Task: estimate the the Boltzmann equation for a metal (on r2SCAN's electron-phonon coupling, with PBEsol's spin-orbit correction) result for W7Ta in Im-3m (spin-orbit: if heavy).
Answer: ρph(300 K) from r2SCAN with any SOC correction 5.12 uOhm cm, lowest principal value of ρe-ph at room temperature from r2SCAN with any correction for spin-orbit interaction 5.12 uOhm cm, resistivity along the most resistive direction divided by that along the least resistive (r²SCAN, any spin-orbit correction included) 1.00, electron MFP at room temperature 24.4 nm, Drude relaxation time at room temperature (r2SCAN, with any spin-orbit correction) 23.3 fs and r2SCAN square-wire resistivity ρ (w = 8 nm, T = 300 K, any SOC correction included) 23.3 uOhm cm

Q: What does the Boltzmann equation for a metal (on r2SCAN's electron-phonon coupling, with PBEsol's spin-orbit correction) give for SnV8 in R-3 (spin-orbit: if heavy)?
A: The ρph(300 K) from r2SCAN with any SOC correction is 159.49 uOhm cm, the lowest principal value of ρe-ph at room temperature from r2SCAN with any correction for spin-orbit interaction is 130.99 uOhm cm, the resistivity along the most resistive direction divided by that along the least resistive (r²SCAN, any spin-orbit correction included) is 1.37, the electron mean free path λ at room temperature (r2SCAN, with any SOC correction) is 1.0 nm, the Drude relaxation time at room temperature (r2SCAN, with any spin-orbit correction) is 4.9 fs and the r2SCAN square-wire resistivity ρ (w = 8 nm, T = 300 K, any SOC correction included) is 143.4 uOhm cm.